{"compound": "Ge2VF8", "space_group": "P-1", "method": "r2SCAN+U+rVV10", "number of 2p electrons per fluorine atom in filled states": 5.5, "F 2p-band center vs. VBM (occupied states) [eV]": -4.16}
{"compound": "SnMoS4", "space_group": "Cm", "method": "SCAN+rVV10", "volume [Å^3/atom]": 21}
{"compound": "Ba3Ge2As4", "space_group": "C2/c", "method": "r2SCAN+rVV10", "enthalpy of formation [eV per atom]": -1.0}
{"compound": "Ag3Zn2F7", "space_group": "I4/mmm", "method": "HSE06", "calculated electronic band gap [eV]": 3.2}
{"compound": "AuZnAl", "space_group": "Fddd", "method": "r2SCAN", "modulus of rigidity (G) [GPa]": 18, "E-modulus [GPa]": 50}
{"compound": "In2Al3N5", "space_group": "C2", "system": "neutral N vacancy (next to 3 Al and 1 In), 30-atom cell, chemical potentials of the pure elements", "method": "r2SCAN+SOC", "remark": "doubtful: it includes the strain energy of another functional's geometry", "energy of formation [eV]": 4.8}
{"compound": "Ca3Hg2", "space_group": "P4/mbm", "method": "r2SCAN", "remark": "metallic, and in good metals electrons carry most of the heat", "Pugh ratio (K/G)": 3.12, "longitudinal wave velocity [km/s]": 2.92, "vt [km/s]": 1.39, "average speed of sound [km/s]": 1.56, "Debye temp. [K]": 149, "amorphous limit of the lattice thermal conductivity [W m-1 K-1]": 0.33}
{"compound": "Ca2YSbO6", "space_group": "Pc", "method": "r2SCAN", "remark": "without LO-TO splitting", "highest-frequency Γ mode without LO–TO splitting [cm-1]": 692}